Computed values

GGA-PBEsol run on Hf6GaBi2 in P-62m, #189 finished: volume of the conventional unit cell (Z = 1) = 192.9 Å³
GGA-PBE run on Li2NiZrO4 in P4/mmm, #123 finished: cell volume = 76.08 Å³, number of atoms in the cell = 8, volume per atom = 9.510 Å³
PET-OMat-S (machine-learned potential) run on AgInGeSe4 in I-4, #82 finished: unit cell volume (14 atoms) = 387.1 Å³
MACE-MPA-0 (machine-learned potential) run on Ba2Rh in P42/mnm, #136 finished: conventional cell volume = 255.1 Å³, number of atoms in the cell = 6, volume per atom = 42.52 Å³
BEEF-vdW run on TaVSi2SbP in P4mm, #99 finished: unit cell volume = 95.84 Å³, number of formula units Z = 1, volume per atom = 15.97 Å³
GGA-PBE run on Mg2BiCl in R3m finished: unit cell volume (hexagonal axes, 12 atoms) = 334.0 Å³
r²SCAN run on RhCuAl in F-43m, #216 finished: volume of the conventional unit cell = 179.4 Å³, number of atoms in the cell = 12
r²SCAN run on Ni4Sn3Sb in Cm, #8 finished: volume of the unit cell = 272.0 Å³, number of atoms in the cell = 16, volume per atom = 17.00 Å³
GGA-PBEsol run on RbHI2 in I4/mcm, #140 finished: cell volume V (Z = 4) = 585.6 Å³
GGA-PBEsol run on Nb2V4MoMn in Cmmm, #65 finished: volume of the unit cell = 224.0 Å³, number of formula units Z = 2, volume per atom = 14.00 Å³
r2SCAN+rVV10 run on Y2Ru2I in P63/mmc, #194 finished: unit cell volume = 257.5 Å³, number of atoms in the cell = 10
PET-OMat-S (machine-learned potential) run on Co4Nb3V in I4/mmm, #139 finished: cell volume V (Z = 2) = 218.3 Å³
r²SCAN run on Li4SrBi2 in R-3m finished: conventional cell volume (hexagonal axes) = 516.6 Å³, number of atoms in the cell = 21
r²SCAN run on TiAgAu4 in Pmmm, #47 finished: volume of the unit cell = 103.6 Å³, number of formula units Z = 1
r2SCAN+rVV10 run on C2H2Cl4 in P21/c, #14 finished: conventional cell volume (Z = 2) = 270.8 Å³
DFT-LDA run on LaZn2InGe in Imm2, #44 finished: unit cell volume = 200.8 Å³, number of formula units Z = 2